{"compound": "Ni2PtCo3", "space_group": "C2/m, monoclinic", "system": "(110)-oriented surface, 9.7 Å thick layer", "method": "HSE06", "DOS within ~0.2 eV of EF [states/eV per atom]": 0.286, "spin polarization ratio near the Fermi energy [%]": -8.14, "largest single-site spin moment (m_max) [μ_B]": 2.390}
{"compound": "MoSe3", "space_group": "Cmcm, orthorhombic", "method": "r2SCAN+rVV10", "DOS within ~0.2 eV of EF [states/eV per atom]": 0.469}
{"compound": "Ru3YSi2", "space_group": "P6/mmm, hexagonal", "method": "PBEsol", "remark": "doubtful", "DOS within ~0.2 eV of EF [states/eV per atom]": 0.925}
{"compound": "ZnZr6Sb2", "space_group": "P-62m, hexagonal", "system": "under 2 GPa pressure", "method": "r2SCAN", "DOS within ~0.2 eV of EF [states/eV per atom]": 0.531}